Simulation summary

Compound & Symmetry & System & Method & Lattice thermal conductivity κ_L [W/m·K] & Isotopically pure κ_ph [W/m·K] & Phonon thermal conductivity for a grain size of 100 nm [W/m·K] & Thermal diffusivity α (lattice only) [mm²/s] & Heat capacity at constant volume (C_v) [MJ/(m³ K)] & Heat-capacity-weighted anharmonic linewidth (% of frequency) \\
\hline
La3YFe4O12 & #6 & 600 K & r2SCAN+U & 2.5 & 2.5 & 2.1 & 0.77 & 3.26 & 6.6 \\
Gd3CuGeS7 & #173 & 300 K & DFT-r2SCAN & 2.1 & 2.1 & 1.4 & 1.2 & 1.81 & 1.7 \\